## Mg₃(OH)₂F₄ [Pnnm, no. 58]
r²SCAN results
electron DOS effective mass: 0.50 m0
CB effective density of states at room temperature: 8.9e+18 cm⁻³
energy of the next conduction band above the lowest one: 2.01 eV
hole effective mass: 7.2 m0
hole DOS effective mass: 11 m0
VB effective density of states at room temperature: 9.6e+20 cm⁻³

## scandium hafnium telluride Sc₂HfTe₄ [C2/m, no. 12]
HSE results
calculated electronic band gap Eg with SOC included: 0.00 eV